Computed values

Within r2SCAN, intermetallic Ca2PdAl3 (P6_3/mmc) is found to have a theoretical E_gap of 0.0 eV.